Crystal  Symmetry  Theory  Remark  Result
BaPdSi  P213  HSE06 with spin–orbit coupling  -  thermopower S (undoped, T = 300 K) 8 uV/K; thermopower S (undoped, T = 600 K) 16 uV/K; thermopower S (undoped, T = 900 K) 22 uV/K
Sr2AgCuO4  P4/mmm  HSE06 with spin–orbit coupling  -  undoped thermopower at 300 K with ∇T along a 16 uV/K; undoped thermopower at 600 K with ∇T along a 30 uV/K; undoped thermopower at 900 K with ∇T along a 39 uV/K; intrinsic S_cc(300 K) -19 uV/K; intrinsic S_cc(600 K) -34 uV/K; intrinsic S_cc(900 K) -42 uV/K
orthorhombic CuS2F  C222_1, orthorhombic  r2SCAN with spin–orbit coupling  The undoped crystal's own electrons and holes change the coefficient by 10 μV/K or more up to 10²¹ per cm³ at 300 K, up to 10²¹ at 600 K and up to 10²¹ at 900 K, and the second set's often at heavier doping and lower temperature too. Those values, of which some even have their sign reversed, hang on the overlap, and on giving electrons and holes the same relaxation time. r2SCAN can close a real gap. HSE06 gives these bands no gap  undoped thermopower at 300 K with ∇T along a -12 uV/K; undoped thermopower at 600 K with ∇T along a -22 uV/K; undoped thermopower at 900 K with ∇T along a -30 uV/K; intrinsic b-axis thermopower at 300 K 6 uV/K; intrinsic b-axis thermopower at 600 K 12 uV/K; intrinsic b-axis thermopower at 900 K 16 uV/K
trigonal ZnGeSe2  P3m1, trigonal  HSE06 with spin–orbit coupling  -  undoped thermopower at 900 K with ∇T along a -458 uV/K; intrinsic S_cc(900 K) 405 uV/K
monoclinic cadmium zinc telluride Cd2ZnTe3  Cc, monoclinic  r2SCAN with spin–orbit coupling  -  Seebeck coefficient along the most conductive principal axis at 600 K without doping -638 uV/K; Seebeck coefficient along the most conductive principal axis at 900 K without doping -413 uV/K; Seebeck coeff. (intrinsic, 2nd most conductive direction, 600 K) -642 uV/K; Seebeck coeff. (intrinsic, 2nd most conductive direction, 900 K) -416 uV/K; thermopower S at 600 K (undoped, direction of third-highest electrical conductivity) -630 uV/K; thermopower S at 900 K (undoped, direction of third-highest electrical conductivity) -408 uV/K
tetragonal copper cadmium oxide Cu2CdO4  I4_1/amd, tetragonal  r2SCAN with spin–orbit coupling  The undoped crystal's own electrons and holes change the coefficient by 10 μV/K or more up to 10¹⁹ per cm³ at 600 K and up to 10²⁰ at 900 K, and the second set's often at heavier doping and lower temperature too. Those values, of which some even have their sign reversed, hang on the gap, and on giving electrons and holes the same relaxation time. r2SCAN usually makes a gap too narrow. HSE06 gives these bands a gap of 2.40 eV  thermopower S (undoped, T = 600 K) -364 uV/K; thermopower S (undoped, T = 900 K) -280 uV/K
tetragonal magnesium mercury cadmium sulfide MgHg2CdS4  I-42m, tetragonal  r2SCAN with spin–orbit coupling  The undoped crystal's own electrons and holes change the coefficient by 10 μV/K or more up to 10¹⁸ per cm³ at 900 K, and the second set's often at heavier doping and lower temperature too. Those values hang on the gap, and on giving electrons and holes the same relaxation time. r2SCAN usually makes a gap too narrow. HSE06 gives these bands a gap of 1.74 eV  undoped thermopower at 600 K with ∇T along a -686 uV/K; undoped thermopower at 900 K with ∇T along a -430 uV/K; intrinsic S_cc(600 K) -691 uV/K; intrinsic S_cc(900 K) -438 uV/K
orthorhombic strontium aluminum arsenide Sr3AlAs3  Cmce, orthorhombic  HSE06 with spin–orbit coupling  -  undoped thermopower at 900 K with ∇T along a -442 uV/K; intrinsic b-axis thermopower at 900 K -404 uV/K; intrinsic S_cc(900 K) -401 uV/K